Computed values

TPSS run on BiVCl6 (R-3, #148) (remark: another spin order may be lower) finished: total spin moment = 2.0 μB/formula unit
r²SCAN+rVV10 run on Pb2CdO3 (P-3) finished: net magnetic moment = 0.00 μB per formula unit
rev-vdW-DF2 run on Nb2C (diniobium carbide) (P-3m1, #164) finished: total magnetic moment = 0.00 μB per formula unit
r²SCAN+rVV10 run on Rh2SbTe2 (P63/mmc, #194) finished: total spin moment = 0.00 μB/formula unit
r2SCAN run on TiTaMoCo (Imm2, #44) (remark: another spin order may be lower) finished: total spin moment = 1.39 μB per formula unit
rVV10 run on HfV2S4Se2 (P-3m1, #164) (remark: another spin order may be lower) finished: total magnetization per formula unit = 2.09 μ_B
PBE run on PbI2 (P3m1) finished: total moment μ_tot = 0.00 μB per formula unit
r²SCANh run on AgBSe2 (I-42d) finished: net magnetic moment = 0.00 μB per formula unit
r2SCAN run on dreyerite (bismuth vanadate) finished: net magnetic moment = 0.00 μB per formula unit
r2SCAN run on Ir8Zn4GaSi3 (P4/mmm, #123) finished: total spin moment = 0.00 μB per formula unit
PBE run on Co2Cu (P2/m) (remark: another spin order may be lower) finished: magnetic moment per formula unit = 3.36 μB
r²SCANh run on CdSe3I2 (P-1, #2) finished: magnetic moment = 0.00 μB/formula unit
r²SCAN+rVV10 run on SmGaSb2 (C2221, #20) (remark: 4f moments left out) finished: total magnetic moment = 0.00 μB per formula unit
PBEsol run on MnZnF4 (P1, #1) (remark: not the ground state) finished: total magnetic moment per formula unit = 5.00 μB
r2SCAN run on Rh5Pt4 (I4/mmm, #139) (remark: the magnetic order is undecided) finished: magnetic moment = 3.95 μB/formula unit
PBEsol run on Fr2MoOI5 (I4mm, #107) (remark: not the ground state) finished: total magnetization per formula unit = 1.00 μ_B
PBE run on Ruddlesden–Popper Cs2PbI2Cl2 finished: magnetic moment = 0.00 μB/formula unit
HISS run on MnFeZn4 (Immm, #71) (remark: another spin order may be lower) finished: total spin moment per formula unit = 6.51 μB
HSE06 run on K6Mg3As4S12 (P-43m, #215) finished: magnetic moment per formula unit = 0.00 μB
r²SCAN+U run on K4MnF6 (R-3c, #167) finished: net moment = 5.00 μB/formula unit
r²SCAN+rVV10 run on CoRhZrTe6 (P21/m, #11) (remark: the magnetic order is undecided) finished: magnetic moment = 0.38 μB per formula unit
r2SCAN run on BN (boron nitride) (F-43m, #216) finished: magnetic moment = 0.00 μB/formula unit
r2SCAN run on Au2Cd3 (P-3m1, #164) finished: net moment = 0.00 μB/formula unit
r2SCAN run on SrCu5P2 (R-3m, #166) finished: magnetic moment = 0.00 μB per formula unit
r2SCAN run on ScHf5N6 (C2/m, #12) finished: magnetic moment = 0.00 μB/formula unit
r2SCAN run on Na2TeO3 (Cm) finished: magnetic moment = 0.00 μB per formula unit
r2SCAN run on CuP2O6 (copper metaphosphate) (C2/c, #15) (remark: the magnetic order is undecided) finished: total magnetic moment per formula unit = 0.00 μB
B3LYP run on D03 Fe3Ga (Fm-3m) finished: magnetic moment = 8.55 μB/formula unit
r2SCAN run on MoAu7 (Im-3m, #229) (remark: another spin order may be lower) finished: net moment per formula unit = 3.94 μB
r²SCAN+rVV10 run on Rb3BiO3 (P213, #198) finished: magnetic moment per formula unit = 0.00 μB
r²SCAN+U run on Hg2W3O8 (P63mc, #186) finished: net moment per formula unit = 0.00 μB
r2SCAN run on spinel-type potassium tetracyanozincate finished: total magnetization per formula unit = 0.00 μ_B